Computed values

When cubic La4RhH8 (space group Pm-3m, No. 221) is calculated with r²SCAN, the bulk elastic modulus is 67 GPa.